Calculated properties

amorphous Zr0.76Al0.24O1.88 | r2SCAN+rVV10 (remark: a learned potential made the glass; this method failed its lab check; its conductivities tend to be low) | Allen-Feldman thermal conductivity (100 K) 0.469 W/(m K) | Allen-Feldman thermal conductivity (150 K) 0.683 W/(m K) | Allen-Feldman thermal conductivity (200 K) 0.841 W/(m K) | Allen-Feldman thermal conductivity (250 K) 0.953 W/(m K) | Allen-Feldman thermal conductivity (400 K) 1.13 W/(m K) | Allen-Feldman thermal conductivity (500 K) 1.19 W/(m K)
double perovskite Ca2ScOsO6 | DFT-r2SCAN (remark: not the ground state; doubtful: two programs disagree under PBEsol) | largest spin moment on one atom 1.382 μB